Simulation summary

SrNiH₆ (112̄0) surface in R3̄m, thickness t = 9.3 Å | HSE06 hybrid DFT | height difference between the highest and lowest nuclei in the film: 9.100 angstrom | shortest interatomic distance: 1.472 angstrom